According to r²SCAN, HfCr2Pt9 (No. 123) has a K0 of 239 GPa.

At the PBEsol level, In3GaScAlP6 (No. 5) shows a heat of formation of -0.39 eV per atom.

At the r2SCAN with HSE06 band edges level, V_Zn in BaZnAsF (No. 129) shows an acceptor ionization energy (-1/0) of 0.07 eV, a (-1/0) CTL below the CBM of 0.94 eV, a (-2/-1) CTL above the VBM of 0.15 eV and a (-2/-1) CTL below the CBM of 0.86 eV.

According to r²SCAN, LaInIrO6 (No. 163) (remark: has imaginary modes) has a maximum imaginary frequency in the phonon spectrum (given as negative) of -14 cm⁻¹ and a maximum phonon wavenumber of 719 cm⁻¹.

At the PET-OMAD-S (machine-learned potential) level, ZrVSn (P4/nmm) (remark: without LO-TO splitting) shows a highest phonon wavenumber at q = 0 (without LO–TO splitting) of 282 cm⁻¹.

According to CHGNet 0.3.0 (machine-learned potential), Nb2C (No. 164) (-2.4% strain applied along the [0001] axis) has a wavenumber of the lowest-lying optical phonon at the Brillouin zone centre (negative if imaginary) of 51.84 cm⁻¹.

According to r²SCAN, TaNb4Zn (No. 123) has a perceptual lightness L* of 81, a CIELAB a* (+ red, − green) of -1, a b* (CIELAB color) of 5 and a CIE 1976 a,b chroma of 5.

At the r2SCAN+U level, Sr3Ni2O6 (No. 167) shows a C11 of 228 GPa, a C12 of 83.8 GPa, a C13 of 64.1 GPa, a C33 of 277 GPa, a C44 of 61.4 GPa and a C14 of 2.9 GPa.